{"formula": "Mo5B2As", "sg": "I4/mcm, tetragonal", "xc": "r2SCAN", "cell volume [Å³]": 410.4, "number of formula units Z": 4}
{"formula": "zinc-blende SiGe", "sg": "F-43m", "xc": "PBEsol", "cell volume [Å³]": 171.9, "number of formula units Z": 4}
{"formula": "half-Heusler LiZnAs", "sg": "F-43m", "xc": "PET-MAD-S 1.6 (machine-learned potential)", "cell volume (Z = 4) [Å³]": 205.7, "volume per atom [Å³]": 17.14}
{"formula": "V3HfSSe7", "sg": "Cm, monoclinic", "xc": "r²SCAN+rVV10", "cell volume (Z = 2) [Å³]": 511.9}
{"formula": "Sr2FeAuO6", "sg": "R-3, rhombohedral", "xc": "PBEsol", "remark": "not the ground state", "cell volume (hexagonal axes, 30 atoms) [Å³]": 360.4}
{"formula": "Al4P2AsSb", "sg": "I-4, tetragonal", "xc": "AM05", "cell volume [Å³]": 369.5, "number of atoms in the cell": 16, "volume per atom [Å³]": 23.09}
{"formula": "MgYCu4", "sg": "F-43m, cubic", "xc": "HISS", "cell volume (24 atoms) [Å³]": 381.9, "volume per atom [Å³]": 15.91}
{"formula": "TiH6C2P2O6", "sg": "P63", "xc": "r²SCAN+rVV10", "cell volume [Å³]": 415.8, "number of atoms in the cell": 34, "volume per atom [Å³]": 12.23}
{"formula": "ZnSnO3", "sg": "Amm2, orthorhombic", "xc": "SOGGA", "cell volume [Å³]": 165.9, "number of atoms in the cell": 10, "volume per atom [Å³]": 16.59}
{"formula": "HfMnRh2", "sg": "P4/mmm, tetragonal", "xc": "r2SCAN", "cell volume [Å³]": 63.04, "number of formula units Z": 1}
{"formula": "BiScS3", "sg": "R-3, rhombohedral", "xc": "HSE06+D3", "cell volume (hexagonal axes, 30 atoms) [Å³]": 692.7}
{"formula": "PtAl", "sg": "P4/nmm", "xc": "r2SCAN", "cell volume [Å³]": 59.16, "number of atoms in the cell": 4}
{"formula": "CoAuSn8", "sg": "C222, orthorhombic", "xc": "PET-OMat-S (machine-learned potential)", "cell volume (20 atoms) [Å³]": 490.1}
{"formula": "BaTiOF4", "sg": "C2/c, monoclinic", "xc": "r²SCANh", "cell volume (28 atoms) [Å³]": 408.2}
{"formula": "Sr2CuTeO6", "sg": "I4/m, tetragonal", "xc": "r2SCAN", "cell volume [Å³]": 251.2, "number of formula units Z": 2}
{"formula": "Fe5InO9", "sg": "P321, trigonal", "xc": "r2SCAN", "cell volume (30 atoms) [Å³]": 313.8}
{"formula": "WHf3S8", "sg": "P-6m2, hexagonal", "xc": "optB88-vdW", "cell volume [Å³]": 253.5, "number of formula units Z": 1}
{"formula": "Ga2BAs2Sb", "sg": "Imm2, orthorhombic", "xc": "PBEsol", "cell volume [Å³]": 250.7, "number of atoms in the cell": 12, "volume per atom [Å³]": 20.89}
{"formula": "CaMgAg3AuIn2", "sg": "Cm, monoclinic", "xc": "SevenNet-0 (machine-learned potential)", "cell volume (16 atoms) [Å³]": 333.7}
{"formula": "Pr2NiO4", "sg": "I4/mmm, tetragonal", "xc": "r²SCAN+U", "cell volume (14 atoms) [Å³]": 184.4, "volume per atom [Å³]": 13.17}
{"formula": "K3Na2AlGe2S8", "sg": "C2, monoclinic", "xc": "r2SCAN", "cell volume [Å³]": 877.1, "number of atoms in the cell": 32}
{"formula": "CrMn3", "sg": "Pm-3m, cubic", "xc": "HSE06", "cell volume [Å³]": 42.14, "number of atoms in the cell": 4, "volume per atom [Å³]": 10.53}
{"formula": "Sr2HfPbO6", "sg": "P4/m, tetragonal", "xc": "PBEsol", "cell volume [Å³]": 140.6, "number of formula units Z": 1}
{"formula": "AgHgSe", "sg": "C2/m, monoclinic", "xc": "r²SCAN+rVV10", "cell volume (Z = 4) [Å³]": 294.4}
{"formula": "GeHf2Te3", "sg": "P-3m1, trigonal", "xc": "r2SCAN", "cell volume (6 atoms) [Å³]": 155.6, "volume per atom [Å³]": 25.93}
{"formula": "Cs3RbCu2AsP", "sg": "Pm", "xc": "vdW-DF2", "cell volume [Å³]": 289.1, "number of formula units Z": 1}
{"formula": "Sc2Mn2CSi2", "sg": "I4/mmm, tetragonal", "xc": "PET-OMat-S (machine-learned potential)", "cell volume [Å³]": 195.6, "number of formula units Z": 2, "volume per atom [Å³]": 13.97}
{"formula": "KYIn2I3Cl3", "sg": "P1, triclinic", "xc": "PET-OMAD-S (machine-learned potential)", "cell volume (10 atoms) [Å³]": 363.9, "volume per atom [Å³]": 36.39}
{"formula": "BiSb3STe5", "sg": "R3m, rhombohedral", "xc": "SCAN+rVV10", "cell volume (hexagonal axes, 30 atoms) [Å³]": 936.4}
{"formula": "Na2CdSnS4", "sg": "I-4, tetragonal", "xc": "optB88-vdW", "cell volume (16 atoms) [Å³]": 432.2}
{"formula": "WHf2S6", "sg": "P-31m, trigonal", "xc": "OFR2", "cell volume [Å³]": 178.7, "number of atoms in the cell": 9, "volume per atom [Å³]": 19.85}
{"formula": "B1 CaPo", "xc": "HSE06", "cell volume [Å³]": 279.6, "number of atoms in the cell": 8, "volume per atom [Å³]": 34.95}